formula, space group, system, method, remark, result, measured
W0.75Nb0.25, Im-3m, random solid solution, r2SCAN, -, V/N 16.3 Å³ per atom, -
Mo2Cr4W, R-3m, -, PBEsol, -, density of electronic states g(E) within roughly 0.2 eV on either side of the Fermi level 0.684 states/eV per atom, -
Sr2Ni2Cu15, R-3m, -, r2SCAN, -, magnitude of e²qQ/h at the Ni site 5.64 MHz; highest NQR transition frequency for Ni 2.82 MHz, -
Ga2In2S3Se, P3m1, under 3 GPa pressure, HSE06+D3, -, frequency of the lowest Γ-point optical mode (negative values denote imaginary frequencies) 24.90 cm⁻¹, -
Ti2LaNaO6, P4/mmm, uniaxially strained by -0.8% along [110], r2SCAN, -, V/N 11.7 Å³ per atom, -
Ni5Mg2GeB2, P4/mbm, -, r2SCAN, -, Im ε_inter at ħω = 0.5 eV 64; Im ε_inter at ħω = 0.75 eV 39; Im ε_inter at ħω = 1 eV 38; Im ε_inter at ħω = 1.25 eV 25; Im ε_inter at ħω = 1.5 eV 18; Im ε_inter at ħω = 2 eV 16, -
akimotoite (MgSiO3), R-3, -, r2SCAN, -, formation enthalpy -2.96 eV atom⁻¹, "formation enthalpy = -1509 kJ/mol (akimotoite, 298 K)"
ZnCoSr2O2Se2, P3m1, uniaxially strained by -0.5% along [11-20], PBEsol, not the ground state, frequency of the lowest Γ-point optical mode (negative values denote imaginary frequencies) 57.40 cm⁻¹, -
FeGe2O4, Imma, -, r²SCAN+U, -, bulk modulus K 139 GPa, -
Fm-3m NaH(100)/F-43m CdTe(110) interface, -, -, r²SCAN+rVV10, -, W_sep 0.333 J/m^2; closest atomic contact across the interface 1.88 Å; interfacial dipole shift -1.79 eV, -
PdNi3La2Sb4, P-4m2, -, r2SCAN, -, DOS at the Fermi level 0.39 per eV per atom, -
CuV3, Cmmm, -, HSE06, -, frequency of the lowest Γ-point optical mode (negative values denote imaginary frequencies) 81.02 cm⁻¹, -